When Ag3Au2In (#1) is calculated with r²SCAN, the unit cell volume is 108.2 Å³ and the number of formula units Z is 1. We ran r²SCAN on KNaTl2Cl8 (I-4) and found that its unit cell volume is 683.1 Å³ and its number of atoms in the cell is 24.